compound, symmetry, functional, remark, result
trigonal intermetallic Ca2MgGa6, No. 164, r2SCAN, -, conventional cell volume (9 atoms) 183.2 Å³
BaSrFe4O8, P312, r2SCAN+U, -, conventional cell volume 220.6 Å³; number of atoms in the cell 14
tetragonal calcium magnesium oxide CaMgO2, No. 123, SevenNet-0 (machine-learned potential), -, conventional cell volume (4 atoms) 48.28 Å³
triclinic Zn6STe5, No. 1, PBEsol, -, conventional cell volume (Z = 1) 315.6 Å³; volume per atom 26.30 Å³
rhombohedral cesium scandium thorium selenide CsSc3Th2Se6, No. 166, r2SCAN, -, "conventional cell volume (hexagonal axes, Z = 3) 907.9 Å³"
rhombohedral sodium uranium oxide NaUO4, No. 166, SevenNet-l3i5 (machine-learned potential), -, conventional cell volume (hexagonal axes) 250.8 Å³; number of atoms in the cell 18
rhombohedral indium gallium aluminum sulfide InGaAl2S6, No. 146, PBE, -, "conventional cell volume (hexagonal axes, 30 atoms) 571.8 Å³; volume per atom 19.06 Å³"
trigonal Ta2VCN2, No. 156, SevenNet-l3i5 (machine-learned potential), -, conventional cell volume (Z = 1) 62.30 Å³
monoclinic thallium copper mercury bromide TlCuHgBr4, No. 11, r2SCAN+rVV10, -, conventional cell volume 394.0 Å³; number of formula units Z 2; volume per atom 28.14 Å³
monoclinic Na2Li4AcScP4, No. 12, r2SCAN, -, conventional cell volume 441.8 Å³; number of atoms in the cell 24; volume per atom 18.41 Å³
2H-LiNbS2, No. 194, PW91, -, conventional cell volume 129.3 Å³; number of atoms in the cell 8
tetragonal KGeO, No. 139, PBEsol, -, conventional cell volume 264.3 Å³; number of formula units Z 4
orthorhombic LaScO3, No. 62, r2SCAN, -, conventional cell volume 266.2 Å³; number of atoms in the cell 20
LaCsSTe, R3m, r2SCAN+D4, -, "conventional cell volume (hexagonal axes, Z = 3) 450.3 Å³; volume per atom 37.53 Å³"
monoclinic Bi4SSeTe4, No. 12, PBE+D3(BJ), -, conventional cell volume 623.9 Å³; number of atoms in the cell 20
monoclinic CuAlSb2P2, No. 5, MACE-MPA-0 (machine-learned potential), -, conventional cell volume (Z = 2) 260.0 Å³; volume per atom 21.66 Å³
wurtzite CuCl, -, GFN1-xTB (tight binding), -, conventional cell volume (Z = 2) 83.66 Å³
orthorhombic magnesium cadmium mercury telluride MgCd2Hg2Te5, No. 44, PET-OMAD-S (machine-learned potential), -, conventional cell volume 684.3 Å³; number of formula units Z 2
hexagonal indium gallium selenide InGaSe2, No. 187, r2SCAN+D3(BJ), -, conventional cell volume 216.1 Å³; number of formula units Z 2
orthorhombic zirconium niobium ruthenium nitride Zr2NbRuN4, No. 25, HSE06, -, conventional cell volume (8 atoms) 91.78 Å³
rhombohedral NdCr(BO3)2, No. 148, r2SCAN, -, conventional cell volume (hexagonal axes) 322.8 Å³; number of formula units Z 3
C6H4BrNO3, P21/c, r2SCAN+rVV10, -, conventional cell volume (60 atoms) 693.6 Å³
PtAg5Zn6, Immm, r2SCAN, -, conventional cell volume 367.4 Å³; number of atoms in the cell 24
trigonal KSnON, No. 156, r2SCAN+rVV10, -, conventional cell volume 67.36 Å³; number of formula units Z 1; volume per atom 16.84 Å³
tetragonal manganese iron copper telluride MnFeCu2Te4, No. 111, MACE-MPA-0 (machine-learned potential), not the ground state, conventional cell volume (8 atoms) 210.9 Å³
Na2HOCl, P21/m, PBEsol, -, conventional cell volume 150.2 Å³; number of atoms in the cell 10
rocksalt PbTe, -, r2SCAN+rVV10, -, conventional cell volume (8 atoms) 274.4 Å³; volume per atom 34.29 Å³
B2 MnPd, No. 221, PBE, not the ground state, conventional cell volume 30.45 Å³; number of atoms in the cell 2
monoclinic Ge3Sn2Si3, No. 8, GFN1-xTB (tight binding), -, conventional cell volume (16 atoms) 420.2 Å³
chalcopyrite AgAlS2, -, optB86b-vdW, -, conventional cell volume 338.3 Å³; number of formula units Z 4
monoclinic intermetallic AuAg9InBi, No. 6, vdW-DF-cx, -, conventional cell volume (Z = 1) 221.5 Å³; volume per atom 18.46 Å³
KZnP, P63/mmc, HSE06, -, conventional cell volume (6 atoms) 148.1 Å³